Calculated properties

Within r²SCAN+rVV10, AuTa2S6 [C2/m] is found to have an Au 5d contribution to N(EF) in states per eV per Au atom of 0.28, a Ta 5d contribution to N(EF) in states per eV per Ta atom of 0.35 and a S 3p contribution to N(EF) in states per eV per S atom of 0.17.
NiGaTe [R-3m] was studied in r²SCAN+rVV10, where its Ni 3d contribution to N(EF) in states per eV per Ni atom equals 0.33, its Ga 4s contribution to N(EF) in states per eV per Ga atom equals 0.023, its Ga 4p contribution to N(EF) in states per eV per Ga atom equals 0.20, its Te 5s contribution to N(EF) in states per eV per Te atom equals 0.015 and its Te 5p contribution to N(EF) in states per eV per Te atom equals 0.47.